trigonal Ge₂SbBiSe₅ (#156) by rev-vdW-DF2 -> volume of the unit cell 230.4 Å³, number of formula units Z 1
cubic Mg₃NiSc₄ (#229) by r²SCAN -> conventional cell volume 334.9 Å³, number of formula units Z 2
trigonal Ag₂Zn₃ (#164) by PBEsol -> volume of the conventional unit cell (Z = 1) 84.49 Å³
CaZnSi₂O₆ clinopyroxene by rigid-ion Morse (force field) -> cell volume 444.8 Å³, number of atoms in the cell 40
tetragonal KNa₂AgBr₄ (#123) by r2SCAN+rVV10 -> volume of the unit cell (8 atoms) 219.0 Å³, volume per atom 27.38 Å³
tetragonal Pt₂MgGa (#123) by r²SCAN -> volume of the conventional unit cell 60.58 Å³, number of atoms in the cell 4
tetragonal MoNbN₂ (#123) by MACE-MPA-0 (machine-learned potential) -> cell volume V 43.38 Å³, number of atoms in the cell 4
cubic MgCu₄In (#216) by PET-OMat-S (machine-learned potential) -> unit cell volume (Z = 4) 351.5 Å³, volume per atom 14.65 Å³
tetragonal NbReO₆ (#75) by r2SCAN+U -> cell volume V (Z = 1) 111.4 Å³
cubic perovskite KNiF3 (Pm-3m) by SevenNet-l3i5 (machine-learned potential) -> cell volume V 67.63 Å³, number of atoms in the cell 5
cubic TiNiCuAl (#216) by PBE -> conventional cell volume 211.8 Å³, number of atoms in the cell 16
rhombohedral LiNi₂NbO₆ (#146) by r²SCAN -> unit cell volume (hexagonal axes, Z = 3) 293.4 Å³
Ni2Sb3O7 (Cmc21) by PBE+U -> unit-cell volume 643.7 Å³, number of formula units Z 4
triclinic ZnIn₃AsTe₄ (#1) by r2SCAN+D3(BJ) -> unit cell volume (9 atoms) 290.2 Å³
Al2Ge2O7 (C2/c) by SevenNet-l3i5 (machine-learned potential) -> cell volume (Z = 4) 523.8 Å³, volume per atom 11.90 Å³
tetragonal Sc₂Zn₂In (#127) by r²SCAN -> volume of the unit cell 192.8 Å³, number of atoms in the cell 10
orthorhombic Rb₃KNa₂Li₂Te₄ (#42) by r²SCAN -> unit-cell volume 1662 Å³, number of formula units Z 4
monoclinic Al₂W₃N₆ (#8) by r²SCAN -> cell volume 218.9 Å³, number of formula units Z 2, volume per atom 9.950 Å³
hexagonal Lu₄Ni₃Si₃I (#194) by r²SCAN -> cell volume V (Z = 2) 425.7 Å³
NiC2N2S2 (C2/m) by r2SCAN+rVV10 -> volume of the unit cell (14 atoms) 217.8 Å³
Ga2GeSiSe2 (R-3m) by r2SCAN+rVV10 -> conventional cell volume (hexagonal axes) 850.0 Å³, number of atoms in the cell 36
tetragonal MoRh₂Zn (#123) by PBEsol -> cell volume V (4 atoms) 55.04 Å³
Ba2CuP2 (Cmc21) by r²SCAN -> unit cell volume (20 atoms) 589.7 Å³
Nd3InN (Pm-3m) by MACE-MPA-0 (machine-learned potential) -> cell volume V (Z = 1) 125.7 Å³